Simulation summary

Crystal; Symmetry; Functional; Remark; Result; measured
K2VCl4F; P4/mmm; r²SCAN+U+rVV10; -; "distance to the convex hull 0.0 meV atom⁻¹; crystallographic density Dx 2.41 g/cm³"; -
Nd(OH)2Cl; #11; r²SCAN; 4f levels left out; "distance to the convex hull 0.0 meV atom⁻¹; crystallographic density Dx 4.65 g/cm³"; -
CrO; Cccm; r²SCAN+U; -; "distance to the convex hull 79 meV atom⁻¹; crystallographic density Dx 4.80 g/cm³"; -
Cs2SbF5; Cmcm; r²SCAN; -; "distance to the convex hull 0.0 meV atom⁻¹; cohesion energy 3.88 eV atom⁻¹; crystallographic density Dx 4.70 g/cm³; formation energy E_f calculated with spin–orbit coupling (SOC) -2.833 eV atom⁻¹"; -
AlGeF5; #71; r²SCAN; -; "distance to the convex hull 133 meV atom⁻¹; cohesion energy 4.71 eV atom⁻¹; crystallographic density Dx 3.47 g/cm³"; -
C10H7ClN4; P-1; r²SCAN+rVV10; -; "distance to the convex hull 342 meV atom⁻¹; cohesion energy 5.11 eV atom⁻¹; crystallographic density Dx 1.57 g/cm³"; -
Rb2NaGaBi2; Ibam; r²SCAN+rVV10; -; "distance to the convex hull 0.0 meV atom⁻¹; cohesion energy 2.29 eV atom⁻¹; crystallographic density Dx 5.24 g/cm³; formation energy E_f calculated with spin–orbit coupling (SOC) -0.464 eV atom⁻¹"; -
CmBr3; #63; r²SCAN+rVV10; -; "distance to the convex hull 0.0 meV atom⁻¹; cohesion energy 4.20 eV atom⁻¹; crystallographic density Dx 6.92 g/cm³; total magnetic moment 0.00 μB per formula unit; formation energy E_f calculated with spin–orbit coupling (SOC) -2.032 eV atom⁻¹"; -
NaY2TaO6; R3; r²SCAN; -; "distance to the convex hull 46 meV atom⁻¹; cohesion energy 6.78 eV atom⁻¹; crystallographic density Dx 5.84 g/cm³; formation energy E_f calculated with spin–orbit coupling (SOC) -3.350 eV atom⁻¹"; -
Li3YPu2Te6; #12; r²SCAN+rVV10; -; "distance to the convex hull 5 meV atom⁻¹; cohesion energy 4.03 eV atom⁻¹; crystallographic density Dx 6.44 g/cm³; formation energy E_f calculated with spin–orbit coupling (SOC) -1.369 eV atom⁻¹"; -
Li2WO4-IV; #15; r²SCAN; -; "distance to the convex hull 7 meV atom⁻¹; cohesion energy 5.63 eV atom⁻¹; crystallographic density Dx 6.04 g/cm³; formation energy E_f calculated with spin–orbit coupling (SOC) -2.407 eV atom⁻¹"; Li2WO4 (hexagonal, R-3): formation enthalpy = -1603.7 kJ/mol (298 K)
SrYAgSe3; #12; r²SCAN+rVV10; -; "distance to the convex hull 11 meV atom⁻¹; cohesion energy 4.68 eV atom⁻¹; crystallographic density Dx 5.59 g/cm³"; -